DFT results

Within r2SCAN+rVV10, SO₂ (No. 41) is found to have a shear modulus of 6 GPa and a Young's modulus E of 16 GPa.